Formula & Symmetry & Case & Functional & Result & measured \\
\hline
monoclinic C$_{6}$H$_{4}$N$_{2}$O$_{7}$ & P2$_{1}$ & - & r2SCAN+rVV10 shifted to the HSE06 gap & refractive index at long wavelengths 1.98; electronic permittivity 3.93; refractive index at 589 nm 2.13; birefringence at long wavelengths 0.581; birefringence at 589 nm 0.781; Abbe number 7.3 & - \\
triclinic C$_{2}$H$_{18}$CoN$_{2}$O$_{12}$S$_{2}$ & P-1 & - & r2SCAN+U+rVV10 & hole mass (along c) 7.9 m_e & - \\
orthorhombic Sc$_{3}$Ru$_{2}$Pt & Cmmm & - & GGA-PBEsol & bulk modulus 160 GPa & - \\
BaCa2Mg3 & P4/mmm & - & r²SCAN & electrons per atom (filled shells, Ba 5p) 6.0; band centre from the Fermi level (filled shells, Ba 5p) -14.16 eV & - \\
tetragonal ordered Pd$_{7}$Ga$_{0.5}$Al$_{0.5}$ & P4/mmm & - & r²SCAN & net magnetic moment 0.00 μB/atom & - \\
cubic Li$_{2}$MgSi & P-43m & Li-on-Mg antisite defect, site 3c at 0 0.5 0.5, in the growth that favours it most & r2SCAN with HSE06 band edges & formation energy with Fermi level in mid gap -0.08 eV & - \\
LaCr2Si2C & P4/mmm & - & r²SCAN & largest spin moment within a sphere 1.54 μB; best other order less best altermagnet -163 meV per magnetic atom & - \\
ilmenite-type NaNbO3 & R-3 & - & r²SCAN & density 4.25 g/cm³; energy above competing phases -49 meV/atom; cohesive energy 5.95 eV/atom & NaNbO3 (orthorhombic, Pbcm): density = 4.55 g/cm³ \\
orthorhombic Ag$_{5}$Zn & Pmmm & - & GGA-PBEsol & density of states within about 0.2 eV of the Fermi level 0.241 states/eV per atom; shear modulus (Hill average) 24.66 GPa; Young's modulus (Hill average) 69.12 GPa; Poisson's ratio (Hill average) 0.402; longitudinal speed of sound in a polycrystal 3.813 km/s; transverse speed of sound in a polycrystal 1.546 km/s & - \\
rhombohedral ordered W$_{0.75}$Mo$_{0.25}$ & R-3m & - & HSE & volume 15.7 Å³/atom & - \\
orthorhombic EuGa$_{2}$Te$_{4}$ & Cccm & - & r2SCAN+rVV10 & shear modulus 19.5 GPa; Young's modulus 48.1 GPa; Poisson ratio 0.23; density 5.97 g/cm³; hydrostatic bulk modulus 29.6 GPa; universal anisotropy index 0.51 & - \\
NbMo4Pt2Cu & P-4m2 & - & SOGGA11 & formation energy -0.18 eV/atom & - \\
tetragonal Ti$_{4}$IrZn$_{3}$ & P4/mmm & - & r²SCAN & bulk modulus 145 GPa & - \\
C8H13NO3 & P-1 & - & r2SCAN+rVV10 shifted to the HSE06 gap & refractive index at 589 nm (at 22° from b) 1.58; refractive index at 589 nm (at 30° from c) 1.60; refractive index at 589 nm (at 52° from a) 1.75 & - \\
chalcopyrite zinc silicon arsenide & - & - & r2SCAN with spin–orbit coupling & undoped Seebeck coefficient with scattering by density of states (900 K) 173 μV/K & - \\
TaN(11-20) [P-62m]/SrTiO$_{3}$(100) & - & - & r2SCAN+rVV10 & shortest distance across 1.91 Å & - \\
cubic Fr$_{2}$NiF$_{6}$ & Fm-3m & - & HSE & lattice constant a 9.189 Å; density 5.296 g/cm³; mean distance to the nearest neighbour 2.115 Å; shortest distance from F to its first shell of neighbours 1.779 Å; longest distance from F to its first shell of neighbours 1.779 Å & - \\
rhombohedral Ga$_{2}$Al$_{2}$AsSb$_{3}$ & R3m & - & r²SCAN & volume 27.6 Å³/atom & - \\
Ag3Bi4O12 & Im-3 & - & r²SCAN & interband ε2 (0.5 eV) 31; interband ε2 (0.75 eV) 10; interband ε2 (1 eV) 14; interband ε2 (1.25 eV) 16; interband ε2 (1.5 eV) 6.6; interband ε2 (2 eV) 5.4 & - \\
tetragonal YCu$_{2}$Ge$_{2}$ (103) & I4/mmm & - & r²SCAN & surface energy 1.05 J/m2 & - \\
triclinic IrV$_{2}$Se$_{6}$ & P-1 & - & r2SCAN+rVV10 & net spin moment (with spin-orbit coupling) 1.47 μB per formula unit & - \\
monoclinic Ca$_{8}$Cu$_{2}$Zn & Cm & - & r²SCAN & field gradient Vzz (Cu) -1.65 ×10²¹ V/m²; field gradient's asymmetry (Cu) 0.55; quadrupole coupling size (Cu) 8.80 MHz; highest NQR line (Cu) 4.62 MHz; field gradient Vzz (Zn) -1.19 ×10²¹ V/m²; field gradient's asymmetry (Zn) 0.13 & - \\
orthorhombic Mg$_{2}$Zn$_{5}$Ga$_{3}$ & Ibam & - & r²SCAN & width of hyperbolic range 0.21 eV; mean interband ε2 from 800 to 2500 nm 27 & - \\
triclinic Dy$_{2}$Te$_{5}$O$_{13}$ & P-1 & - & r2SCAN+rVV10 & electron mass within layers 1.5 m_e; electron density of states mass 1.4 m_e; effective density of conduction states at 300 K 4e+19 per cm³; distance to the next conduction band 0.17 eV; hole mass 2.5 m_e; hole mass within layers 3.1 m_e & - \\